Computed values

Q: What does PET-OMAD-S+D3(BJ) (machine-learned potential) give for Hg3S2Te [P3m1]?
A: The cell volume (Z = 1) is 163.5 Å³ and the volume per atom is 27.25 Å³.

Task: estimate the non-SCC DFTB (tight binding) result for SiO$_{2}$ [I-42d].
Answer: unit cell volume (12 atoms) 169.0 Å³

Task: estimate the PET-OMat-S (machine-learned potential) result for Heusler TaRu2Al [Fm-3m].
Answer: unit cell volume 236.5 Å³, number of atoms in the cell 16 and volume per atom 14.78 Å³

Task: estimate the rev-vdW-DF2 result for BiTe2 [P-3m1].
Answer: unit-cell volume 101.0 Å³ and number of atoms in the cell 3

Q: What does MACE-MPA-0 (machine-learned potential) give for GaGeSbSe$_{4}$ [I-4m2]?
A: The cell volume (14 atoms) is 343.0 Å³ and the volume per atom is 24.50 Å³.

Task: estimate the PBE result for RhPt [P4/mmm].
Answer: unit cell volume 29.66 Å³ and number of formula units Z 1

Q: What does WC give for CdIn$_{2}$SiO$_{6}$ [R3]?
A: The unit-cell volume (hexagonal axes) is 348.1 Å³ and the number of atoms in the cell is 30.

Q: What does PBEsol give for cubic SrTiO$_{3}$?
A: The unit-cell volume is 59.31 Å³ and the number of atoms in the cell is 5.

Q: What does PET-OMat-S (machine-learned potential) give for Cu6PtNi [P-6m2]?
A: The volume of the unit cell (Z = 1) is 98.00 Å³.

Q: What does PET-OMat-S (machine-learned potential) give for Ag$_{2}$Al [C2/m]?
A: The volume of the unit cell (Z = 4) is 203.9 Å³ and the volume per atom is 16.99 Å³.

Task: estimate the SevenNet-l3i5 (machine-learned potential) result for BaCaTi$_{2}$O$_{6}$ [Pm] (remark: doubtful).
Answer: cell volume (10 atoms) 127.2 Å³

Task: estimate the r2SCAN result for Zr2TlN [P6_3/mmc].
Answer: unit cell volume (Z = 2) 141.4 Å³

Task: estimate the PBEsol result for SrAgCuSi$_{2}$ [I-4m2].
Answer: cell volume V (10 atoms) 182.3 Å³ and volume per atom 18.23 Å³

Q: What does r2SCAN give for Si$_{3}$B$_{10}$C [Cm]?
A: The conventional cell volume (Z = 2) is 270.2 Å³.

Q: What does MACE-MPA-0+D3(BJ) (machine-learned potential) give for Mg3SeO6 [R-3]?
A: The cell volume V (hexagonal axes, 60 atoms) is 621.8 Å³.

Q: What does r2SCAN give for W$_{7}$Ge$_{3}$ [P4/nmm]?
A: The unit-cell volume (20 atoms) is 309.4 Å³ and the volume per atom is 15.47 Å³.